First-principles data

r2SCAN+rVV10 predicts that In2WO5(O2) in P2_1/c, No. 14 has an average volume per atom of 12 Å³ per atom.
HSE06 gives LuVRu2 in Fm-3m an average volume per atom of 16 Å³ per atom.